First-principles data

When C2TaTi in R3m, no. 160 is calculated with rev-vdW-DF2, the cell volume V (hexagonal axes) is 162.3 Å³ and the number of atoms in the cell is 12.

When B2C2Ta3 in P-6m2, no. 187 is calculated with DFT-PBEsol, the unit-cell volume (Z = 1) is 70.70 Å³.